DFT results

S7Se2 [P31, no. 144]
functional: r²SCAN+rVV10
computed electronic band gap: 2.25 eV

WMo3S8 [P-6m2], +3.38% shear strain between [1-100] and [0001]
functional: HISS
computed minimum vertical band gap: 1.929 eV